Simulation summary

Q: What does r2SCAN give for SrMnGa3 in I-4m2?
A: The cell volume V (Z = 2) is 206.7 Å³ and the volume per atom is 20.67 Å³.

Q: What does MACE-MPA-0 (machine-learned potential) give for Zn2SSe in P-4m2?
A: The unit-cell volume is 87.75 Å³ and the number of formula units Z is 1.

Task: estimate the PET-OMAD-S (machine-learned potential) result for Pd2Zr3Hf in P4mm, #99.
Answer: conventional cell volume 115.7 Å³, number of atoms in the cell 6 and volume per atom 19.29 Å³

Task: estimate the PET-OMat-S (machine-learned potential) result for NbSi4C5 in R3m, #160.
Answer: volume of the conventional unit cell (hexagonal axes, Z = 3) 337.9 Å³ and volume per atom 11.26 Å³

Task: estimate the r2SCAN result for Ga12NiY4 in Im-3m, #229.
Answer: volume of the unit cell 620.2 Å³ and number of atoms in the cell 34

Task: estimate the PET-OMat-S (machine-learned potential) result for Sn2NiPd in P21/m, #11.
Answer: cell volume 148.5 Å³ and number of formula units Z 2

Task: estimate the r2SCAN result for Ni5Hf2N in Pmma, #51.
Answer: unit cell volume 580.3 Å³ and number of atoms in the cell 48

Task: estimate the PBEsol result for Ga2YSb in P4/mmm, #123.
Answer: unit-cell volume (Z = 1) 84.87 Å³

Q: What does revPBE give for C15 Pt2Pr?
A: The unit cell volume (24 atoms) is 488.6 Å³.

Q: What does r2SCAN give for Au3BaSb in P4/nmm, #129?
A: The cell volume (10 atoms) is 255.8 Å³ and the volume per atom is 25.58 Å³.

Q: What does r²SCAN+rVV10 give for AlB12H12 in P-1, #2?
A: The cell volume (Z = 2) is 450.5 Å³.

Task: estimate the PBE+D3(BJ) result for Sr2CuO2I2 in I4/mmm.
Answer: unit cell volume (14 atoms) 318.2 Å³ and volume per atom 22.73 Å³

Task: estimate the r2SCAN result for Al2Y6CN in Fm-3m, #225.
Answer: volume of the conventional unit cell (Z = 4) 899.6 Å³

Task: estimate the PBEsol result for Ga2AgPt in Pmc21, #26.
Answer: cell volume (Z = 2) 131.3 Å³

Q: What does r2SCAN give for Mo2Y5O12 in C2/m, #12?
A: The unit cell volume (38 atoms) is 500.1 Å³ and the volume per atom is 13.16 Å³.

Task: estimate the r2SCAN result for GaLiB2O5 in Pna21, #33.
Answer: unit cell volume 386.3 Å³ and number of atoms in the cell 36